Formula, Space group, Functional, Conventional cell volume (12 atoms) [Å³]
PoO2 (polonium(IV) oxide), No. 225, GGA-PBEsol, 161.6